{"compound": "B-type Dy₂O₃", "method": "a learned potential, on slabs that it relaxed and DFT didn't", "mean surface energy of the equilibrium shape, from slabs that a learned potential relaxed and DFT didn't [J/m²]": 1.11, "share of the equilibrium shape on its main form of face, from slabs that a learned potential relaxed and DFT didn't [%]": 26, "flatness of the equilibrium shape, from slabs that a learned potential relaxed and DFT didn't": 1.28, "elongation of the equilibrium shape, from slabs that a learned potential relaxed and DFT didn't": 1.01, "sphericity of the equilibrium shape, from slabs that a learned potential relaxed and DFT didn't": 0.886}